First-principles data

Calculations on Ga3B3As2N4 in Cm with PBEsol yield a nearest-neighbor distance averaged over N atoms of 1.597 Å and a nearest-neighbor distance averaged over As atoms of 2.108 Å.